- wurtzite AlN (P63mc), Zn on Al's site next to a vacancy of Al: HSE06 hybrid DFT (remark: Zn_Al–v_Al can rearrange into a lower defect; v_Al can rearrange into a lower defect) binding energy Eb (> 0 is attractive) for Zn_Al′ + V_Al• -> (Zn_Al–V_Al)× 0.56 eV, binding energy Eb (> 0 is attractive) for Zn_Al′ + V_Al× -> (Zn_Al–V_Al)′ 0.03 eV, binding energy Eb (> 0 is attractive) for Zn_Al′ + V_Al′ -> (Zn_Al–V_Al)′′ -0.24 eV, binding energy Eb (> 0 is attractive) for Zn_Al′ + V_Al′′ -> (Zn_Al–V_Al)′′′ -0.79 eV
- sinoite (N₂OSi₂), pair made of substitutional B on the Si site and a N monovacancy: HSE06 hybrid DFT (remark: B_Si–v_N(+2) can rearrange into a lower defect; B_Si–v_N can rearrange into a lower defect; v_N can rearrange into a lower defect) binding energy Eb (> 0 is attractive) for B_Si• + V_N• -> (B_Si–V_N)•• 3.73 eV
- HfO₄Zr (Pc), pair made of substitutional Ga on the Hf site and substitutional Si on the Hf site, ordered mixed crystal: PBE0 (remark: some electrons of Ga_Hf–Si_Hf(-3) may be the host's own; some electrons of Si_Hf(-2) may be the host's own) binding energy Eb (> 0 is attractive) for Ga_Hf′ + Si_Hf′′ -> (Ga_Hf–Si_Hf)′′′ 0.20 eV
- 4H-CSi (P6₃mc), pair made of substitutional F on the C site and substitutional P on the C site: HSE06 hybrid DFT binding energy Eb (> 0 is attractive) for EF = Ev + Eg/2 0.64 eV, binding energy Eb (> 0 is attractive) for n-type limit, EF = Ec 1.61 eV, binding energy Eb (> 0 is attractive) for neutral defects 1.72 eV
- alpha-quartz O₂Si, pair made of substitutional Zr on the Si site and the Li interstitial: HSE06 hybrid DFT binding energy Eb (> 0 is attractive) for p-type limit, EF = Ev 0.13 eV, binding energy Eb (> 0 is attractive) for EF = Ev + Eg/2 0.13 eV, binding energy Eb (> 0 is attractive) for neutral defects 1.41 eV
- bixbyite In₂O₃, pair made of substitutional Ti on the In site and an O monovacancy: HSE06 hybrid DFT binding energy Eb (> 0 is attractive) for Fermi level at the host's own trapped hole's level -0.30 eV, binding energy Eb (> 0 is attractive) for EF = Ev + Eg/2 -0.30 eV, binding energy Eb (> 0 is attractive) for n-type limit, EF = Ec -0.18 eV, binding energy Eb (> 0 is attractive) for neutral defects -0.18 eV
- argutite (GeO₂), pair made of substitutional Ga on the Ge site and substitutional Sb on the Ge site: HSE06 hybrid DFT binding energy Eb (> 0 is attractive) for p-type limit, EF = Ev 0.19 eV, binding energy Eb (> 0 is attractive) for EF = Ev + Eg/2 0.43 eV, binding energy Eb (> 0 is attractive) for n-type limit, EF = Ec 0.43 eV, binding energy Eb (> 0 is attractive) for neutral defects 3.93 eV
- hexagonal BN, pair made of substitutional Mg on the B site and antisite N on the B sublattice: PBE0 binding energy Eb (> 0 is attractive) for Mg_B• + N_B• -> (Mg_B–N_B)•• 1.34 eV, binding energy Eb (> 0 is attractive) for Mg_B× + N_B• -> (Mg_B–N_B)• 2.06 eV, binding energy Eb (> 0 is attractive) for Mg_B′ + N_B• -> (Mg_B–N_B)× 2.04 eV, binding energy Eb (> 0 is attractive) for Mg_B′ + N_B× -> (Mg_B–N_B)′ 0.53 eV
- CdTe, pair made of substitutional Ag on the Cd site and substitutional Ga on the Cd site: r2SCAN meta-GGA binding energy Eb (> 0 is attractive) for Ag_Cd′ + Ga_Cd• -> (Ag_Cd–Ga_Cd)× 0.32 eV
- β-Ga₂O₃ (C2/m), pair made of substitutional Be on the Ga site and substitutional F on the O site: HSE06 hybrid DFT binding energy Eb (> 0 is attractive) for Be_Ga× + F_O• -> (Be_Ga–F_O)• 0.40 eV, binding energy Eb (> 0 is attractive) for Be_Ga′ + F_O• -> (Be_Ga–F_O)× 1.13 eV
- baddeleyite (O₂Zr), pair made of substitutional Cl on the O site and substitutional Ta on the Zr site: PBE0 binding energy Eb (> 0 is attractive) for Cl_O• + Ta_Zr• -> (Cl_O–Ta_Zr)•• -0.25 eV, binding energy Eb (> 0 is attractive) for Cl_O• + Ta_Zr× -> (Cl_O–Ta_Zr)• 0.22 eV, binding energy Eb (> 0 is attractive) for Cl_O× + Ta_Zr× -> (Cl_O–Ta_Zr)× 0.54 eV
- GaN, pair made of substitutional Li on the Ga site and substitutional P on the N site: HSE06 hybrid DFT (remark: Li_Ga–P_N(+4) can rearrange into a lower defect; Li_Ga–P_N(+4) has rearranged away from the named sites; Li_Ga–P_N can rearrange into a lower defect) binding energy Eb (> 0 is attractive) for p-type limit, EF = Ev 4.45 eV
- CuAu-I ordered As₂GaIn (P-4m2), pair made of substitutional C on the As site and substitutional Te on the As site, ordered mixed crystal: HSE06 hybrid DFT binding energy Eb (> 0 is attractive) for C_As′ + Te_As• -> (C_As–Te_As)× 0.38 eV
- α-Al₂O₃, pair made of substitutional C on the Al site and substitutional Ti on the Al site: HSE06 hybrid DFT (remark: C_Al–Ti_Al(-4) has rearranged away from the named sites; the host may rearrange around C_Al–Ti_Al(-4); the host may rearrange around C_Al(-3)) binding energy Eb (> 0 is attractive) for n-type limit, EF = Ec 1.25 eV
- OZn, pair made of substitutional F on the O site and substitutional Si on the Zn site: HSE06 hybrid DFT binding energy Eb (> 0 is attractive) for p-type limit, EF = Ev -1.40 eV, binding energy Eb (> 0 is attractive) for EF = Ev + Eg/2 -1.40 eV, binding energy Eb (> 0 is attractive) for n-type limit, EF = Ec -1.40 eV, binding energy Eb (> 0 is attractive) for neutral defects -1.40 eV
- cubic Y2O3 (Ia-3), N on O's site next to a vacancy of O: PBE0 binding energy Eb (> 0 is attractive) for N_O•• + V_O•• -> (N_O–V_O)•••• -0.51 eV, binding energy Eb (> 0 is attractive) for N_O× + V_O•• -> (N_O–V_O)•• 0.17 eV, binding energy Eb (> 0 is attractive) for N_O′ + V_O•• -> (N_O–V_O)• 0.93 eV, binding energy Eb (> 0 is attractive) for N_O′ + V_O• -> (N_O–V_O)× 0.45 eV, binding energy Eb (> 0 is attractive) for N_O′ + V_O× -> (N_O–V_O)′ 0.09 eV, binding energy Eb (> 0 is attractive) for N_O′ + V_O′ -> (N_O–V_O)′′ -0.13 eV